Calculated properties

tetragonal La2Zn4InAl3 (No. 115) by r²SCAN → shear modulus μ 46.6 GPa, elastic modulus (E) 116 GPa, Poisson ratio 0.24, theoretical density 5.93 g/cm3, bulk modulus of elasticity 74.8 GPa, universal elastic anisotropy index 0.45
non-crystalline Zr2Al2O7, interstitial B atom, site average by r²SCAN (remark: the same calculation in HSE06 failed its lab check; a learned potential made the glass) → E(3+/2+) - E_VBM 3.11 eV, E(2+/+) - E_VBM 2.88 eV, E(3+/+) - E_VBM 3.00 eV